PBE predicts that MoPt2-type VPt2 has a unit-cell volume (Z = 2) of 88.18 Å³.
PBEsol gives SnGe3 (P3m1) a unit-cell volume of 102.7 Å³, a number of atoms in the cell of 4 and a volume per atom of 25.68 Å³.
r2SCAN predicts that cubic LiRu (Pm-3m) has a unit-cell volume (Z = 1) of 24.88 Å³.
PW91 predicts that rhombohedral Mg2GeZn2O5 (R3m) has a unit-cell volume (hexagonal axes) of 396.5 Å³, a number of formula units Z of 3 and a volume per atom of 13.22 Å³.
OFR2 predicts that SrPd2As2P2 (Immm) has a unit-cell volume of 294.4 Å³ and a number of atoms in the cell of 14.
PET-MAD-S 1.6 (machine-learned potential) predicts that rhombohedral Cu3Se2 (R32) has a unit-cell volume (hexagonal axes) of 251.7 Å³ and a number of formula units Z of 3.
r2SCAN+D4 gives rhombohedral BiSbTeSe2 (R3m) a unit-cell volume (hexagonal axes, Z = 3) of 453.4 Å³ and a volume per atom of 30.23 Å³.
r2SCAN gives orthorhombic perovskite NaOsO3 a unit-cell volume of 216.0 Å³, a number of atoms in the cell of 20 and a volume per atom of 10.80 Å³.